{"formula": "HgC4N2H4Cl2", "sg": "C2/m", "xc": "HSE06", "computed band-gap energy [eV]": 3.50}